Simulation summary

Ca2MgRh2 (space group C2/m) by PBEsol+DMFT -> electronic specific-heat coefficient γ 4.930 mJ/(mol K²)
ScCr2Ga4 (space group I4/mmm) by PBEsol+DMFT -> electronic specific-heat coefficient γ 19.138 mJ/(mol K²)
MnIn2Se3S (space group P1) by r2SCAN+rVV10 -> heat capacity at constant volume (50 K) 64.4 J/(mol K), heat capacity at constant volume (100 K) 116.2 J/(mol K), heat capacity at constant volume (200 K) 154.0 J/(mol K), heat capacity at constant volume (298 K) 164.5 J/(mol K), heat capacity at constant volume (600 K) 172.2 J/(mol K), heat capacity at constant volume (1000 K) 173.6 J/(mol K)
FeZn2 (space group Cmcm) by PBEsol, harmonic, at constant volume -> constant-volume heat capacity at 298 K (PBEsol, harmonic approximation) 70.5 J/(mol K)
MgIn2Bi (space group P4/mmm) by r2SCAN+rVV10 -> ΔE_hull 92 meV/atom, energy of cohesion 2.46 eV per atom, electronic DOS g(E_F) 0.36 per eV per atom, bare Sommerfeld coefficient 3.36 mJ/(mol K²), ρ_calc 7.34 g/cc, DFT+SOC formation energy -0.038 eV per atom
NaSmS2 (space group R-3m) by r²SCAN -> lattice vibrational entropy at 50 K 12.4 J/(mol K), lattice vibrational entropy at 100 K 42.0 J/(mol K), lattice vibrational entropy at 200 K 94.4 J/(mol K), lattice vibrational entropy at 298 K 130.4 J/(mol K), lattice vibrational entropy at 600 K 197.6 J/(mol K), lattice vibrational entropy at 1000 K 248.4 J/(mol K)
Ba2IrCuO6 (space group I4/m) by PBEsol+DMFT -> electronic specific-heat coefficient γ 29.69 mJ/(mol K²)
LaMn2C3 (space group Cmcm) by r²SCAN -> ΔE_hull 130 meV/atom, energy of cohesion 5.63 eV per atom, electronic DOS g(E_F) 0.25 per eV per atom, bare Sommerfeld coefficient 3.48 mJ/(mol K²), ρ_calc 6.04 g/cc
FeNbF6 (space group P-1) by r2SCAN+U -> heat capacity at constant volume (50 K) 40.8 J/(mol K), heat capacity at constant volume (100 K) 92.8 J/(mol K), heat capacity at constant volume (200 K) 147.2 J/(mol K), heat capacity at constant volume (298 K) 170.4 J/(mol K), heat capacity at constant volume (600 K) 191.2 J/(mol K), heat capacity at constant volume (1000 K) 196.0 J/(mol K)
AlVO4 (space group I-4) by r²SCAN -> heat capacity at constant volume (50 K) 21.6 J/(mol K), heat capacity at constant volume (100 K) 45.6 J/(mol K), heat capacity at constant volume (200 K) 81.0 J/(mol K), heat capacity at constant volume (298 K) 102.0 J/(mol K), heat capacity at constant volume (600 K) 131.4 J/(mol K), heat capacity at constant volume (1000 K) 142.2 J/(mol K)
Ti3Ru2Cu (space group P4/mmm) by PBEsol+DMFT -> electronic specific-heat coefficient γ 11.568 mJ/(mol K²)
Ni3SnS4 (space group C2) by r²SCAN -> ΔE_hull 92 meV/atom, energy of cohesion 4.02 eV per atom, electronic DOS g(E_F) 0.19 per eV per atom, bare Sommerfeld coefficient 3.52 mJ/(mol K²), ρ_calc 4.82 g/cc, DFT+SOC formation energy -0.393 eV per atom
NiSiTe (space group Pca21) by r²SCAN -> ΔE_hull 220 meV/atom, energy of cohesion 3.97 eV per atom, electronic DOS g(E_F) 0.12 per eV per atom, bare Sommerfeld coefficient 0.87 mJ/(mol K²), ρ_calc 6.72 g/cc, DFT+SOC formation energy -0.097 eV per atom
Lu2Au (space group Pnma) by r²SCAN -> ΔE_hull 0.0 meV/atom, energy of cohesion 4.74 eV per atom, electronic DOS g(E_F) 0.53 per eV per atom, bare Sommerfeld coefficient 3.75 mJ/(mol K²), ρ_calc 12.51 g/cc, DFT+SOC formation energy -0.752 eV per atom
TmPdGa2 (space group Cmcm) by r²SCAN -> ΔE_hull 0.0 meV/atom, electronic DOS g(E_F) 0.35 per eV per atom, bare Sommerfeld coefficient 3.32 mJ/(mol K²), ρ_calc 9.68 g/cc
TiZnGe (space group P-6m2) by PBEsol+DMFT -> electronic specific-heat coefficient γ 6.675 mJ/(mol K²)
Ti8MoAl2 (space group C2/m) by r²SCAN -> ΔE_hull 51 meV/atom, energy of cohesion 4.76 eV per atom, electronic DOS g(E_F) 0.65 per eV per atom, bare Sommerfeld coefficient 16.9 mJ/(mol K²), ρ_calc 4.80 g/cc
La2IrAu3Ga4 (space group P-4m2) by r²SCAN -> ΔE_hull 38 meV/atom, energy of cohesion 4.40 eV per atom, electronic DOS g(E_F) 0.48 per eV per atom, bare Sommerfeld coefficient 11.4 mJ/(mol K²), ρ_calc 10.98 g/cc, DFT+SOC formation energy -0.760 eV per atom
ScTi3Ga4 (space group Pmma) by r²SCAN -> ΔE_hull 65 meV/atom, energy of cohesion 4.18 eV per atom, electronic DOS g(E_F) 0.47 per eV per atom, bare Sommerfeld coefficient 8.88 mJ/(mol K²), ρ_calc 5.95 g/cc
NiCo5Ge3 (space group P6_3/mcm), at 2 GPa by PBEsol+DMFT -> electronic specific-heat coefficient γ 45.045 mJ/(mol K²)
Ir3Pd2Cu (space group P-3m1), at 3 GPa by PBEsol+DMFT -> electronic specific-heat coefficient γ 17.886 mJ/(mol K²)
La4AgAl (space group P2_1/m) by r²SCAN -> ΔE_hull 35 meV/atom, energy of cohesion 3.92 eV per atom, electronic DOS g(E_F) 1.13 per eV per atom, bare Sommerfeld coefficient 15.90 mJ/(mol K²), ρ_calc 6.23 g/cc
Sc2ZrSnN (space group P4/mmm) by r²SCAN -> ΔE_hull 92 meV/atom, energy of cohesion 5.52 eV per atom, electronic DOS g(E_F) 0.83 per eV per atom, bare Sommerfeld coefficient 9.80 mJ/(mol K²), ρ_calc 5.86 g/cc, DFT+SOC formation energy -1.163 eV per atom
ScMo (space group P4/nmm) by r²SCAN -> ΔE_hull 19 meV/atom, energy of cohesion 4.81 eV per atom, electronic DOS g(E_F) 0.68 per eV per atom, bare Sommerfeld coefficient 3.22 mJ/(mol K²), ρ_calc 5.99 g/cc
Rh2Al (space group Cmcm) by r²SCAN -> ΔE_hull 78 meV/atom, energy of cohesion 5.52 eV per atom, electronic DOS g(E_F) 0.66 per eV per atom, bare Sommerfeld coefficient 4.68 mJ/(mol K²), ρ_calc 9.55 g/cc
CaLaZnGe (space group F-43m) by r²SCAN -> ΔE_hull 136 meV/atom, energy of cohesion 3.39 eV per atom, electronic DOS g(E_F) 0.73 per eV per atom, bare Sommerfeld coefficient 6.84 mJ/(mol K²), ρ_calc 5.24 g/cc
Sr2Au7Zn12 (space group P-6) by r²SCAN -> ΔE_hull 18 meV/atom, energy of cohesion 2.53 eV per atom, electronic DOS g(E_F) 0.30 per eV per atom, bare Sommerfeld coefficient 15.1 mJ/(mol K²), ρ_calc 10.29 g/cc, DFT+SOC formation energy -0.392 eV per atom
W–Hf–Ni–Si amorphous alloy (75 at.% W, 11 at.% Hf, 8 at.% Ni and 6 at.% Si) by r²SCAN (remark: a learned potential made the glass; some cells are partly ordered) -> phonon entropy S_ph (T = 300 K) 4.43 k_B per atom, zero point energy E_ZP 27.8 meV/atom
CaAl2O4 (space group P2_1/m) by r2SCAN, harmonic -> r2SCAN ratio of the top to the bottom of the first phonon gap (1 if gapless) 1, zero-point energy E_ZP from r2SCAN phonons 82.7 meV/atom, S_vib(298 K, r2SCAN) 89.6 J/(mol K) [lab value: CaAl2O4 (P21/c): standard entropy 114.2 J/(mol K) (298.15 K)]
Tl2RhCl2Br4 (space group C2/m) by PBEsol+DMFT -> electronic specific-heat coefficient γ 15.381 mJ/(mol K²)
La2(HPO3)3·2H2O (space group P-1) by r²SCAN -> lattice vibrational entropy at 50 K 32 J/(mol K), lattice vibrational entropy at 100 K 110 J/(mol K), lattice vibrational entropy at 200 K 260 J/(mol K), lattice vibrational entropy at 298 K 377 J/(mol K), lattice vibrational entropy at 600 K 649 J/(mol K), lattice vibrational entropy at 1000 K 888 J/(mol K)
V2Pt3Zn (space group P4/mmm) by r²SCAN -> ΔE_hull 17 meV/atom, energy of cohesion 5.29 eV per atom, electronic DOS g(E_F) 0.55 per eV per atom, bare Sommerfeld coefficient 7.86 mJ/(mol K²), ρ_calc 14.55 g/cc, DFT+SOC formation energy -0.631 eV per atom